With a learned potential, quasi-harmonic to first order, at constant pressure, on a structure that the potential relaxed and DFT didn't, we obtain for LiCo2CrO4 (Cmmm) a heat capacity at constant pressure at 300 K by a learned potential of 160.8 J/(mol K).
Calculations on Zn2NiGeO5 (Cm, No. 8) with PET-OMat, quasi-harmonic to first order, at constant pressure (on a structure that the potential relaxed and DFT didn't) yield a heat capacity at constant pressure at 300 K by a learned potential of 184.5 J/(mol K).
Calculations on Zr5CoBi3 (P6_3/mcm, No. 193) with a learned potential, quasi-harmonic to first order, at constant pressure, on a structure that the potential relaxed and DFT didn't yield a heat capacity at constant pressure at 300 K by a learned potential of 219.6 J/(mol K).
Calculations on LuCd2 (P6/mmm) with a learned potential, quasi-harmonic to first order, at constant pressure, on a structure that the potential relaxed and DFT didn't yield a heat capacity at constant pressure at 300 K by a learned potential of 75.3 J/(mol K).
Calculations on PaNi2 (Fd-3m) with PET-MAD, quasi-harmonic to first order, at constant pressure, on a structure that the potential relaxed and DFT didn't yield a heat capacity at constant pressure at 300 K by a learned potential of 75.0 J/(mol K).
With PET-OMAD, quasi-harmonic to first order, at constant pressure (on a structure that the potential relaxed and DFT didn't), we obtain for CsWSbO6 (Ima2, No. 46) a heat capacity at constant pressure at 300 K by a learned potential of 173.7 J/(mol K).
Calculations on Ir3Zn2Ge (P-3m1, No. 164) with a learned potential, quasi-harmonic to first order, at constant pressure, on a structure that the potential relaxed and DFT didn't yield a heat capacity at constant pressure at 300 K by a learned potential of 144.6 J/(mol K).
With PET-OMat, quasi-harmonic to first order, at constant pressure (on a structure that the potential relaxed and DFT didn't), we obtain for Co2CrO6 (C2/m, No. 12) a heat capacity at constant pressure at 300 K by a learned potential of 162.9 J/(mol K).